First-principles data

Compound & Space group & System & Theory & Result \\
\hline
TaVMn2Ir2Al2 & #115 & - & PBEsol & electronic DOS in a window of about ±0.4 eV centered on the Fermi energy 0.332 states/eV per atom \\
Fe2NiTe2 & - & vanadium replacing iron in a sheet, 1-in-8 replacement & PBEsol & electronic DOS in a window of about ±0.4 eV centered on the Fermi energy 0.787 states/eV per atom; near-EF spin polarization -26.76 %; net magnetic moment of the simulation cell (spin only) 15.06 Bohr magnetons; maximum atom-resolved spin moment 2.383 Bohr magnetons \\